{"compound": "KTlCl4 (potassium thallium chloride)", "space_group": "I41/a, tetragonal", "method": "r²SCAN+rVV10", "cell volume V (Z = 4) [Å³]": 707.0, "volume per atom [Å³]": 29.46}
{"compound": "TlSbF6", "space_group": "C2/m, monoclinic", "method": "GGA-PBEsol", "cell volume V [Å³]": 309.1, "number of formula units Z": 2}
{"compound": "CoRuNiSi6", "space_group": "P3m1", "method": "r²SCAN", "cell volume V (9 atoms) [Å³]": 120.5}
{"compound": "Cs2RbCaF6 (cesium rubidium calcium fluoride)", "space_group": "Fm-3m, cubic", "method": "r²SCAN", "cell volume V [Å³]": 883.6, "number of atoms in the cell": 40}
{"compound": "Mg2Hf5Zr3Zn2 intermetallic", "space_group": "Imm2, orthorhombic", "method": "HSE", "cell volume V [Å³]": 517.5, "number of formula units Z": 2, "volume per atom [Å³]": 21.56}
{"compound": "perovskite InBiO3", "space_group": "Pna21, orthorhombic", "method": "r²SCAN", "cell volume V [Å³]": 283.6, "number of formula units Z": 4, "volume per atom [Å³]": 14.18}
{"compound": "Li2NiH5", "space_group": "P4/mmm", "method": "r²SCAN", "cell volume V [Å³]": 63.76, "number of formula units Z": 1}
{"compound": "FeNpO4", "space_group": "P2/c", "method": "r²SCAN", "cell volume V (12 atoms) [Å³]": 139.7}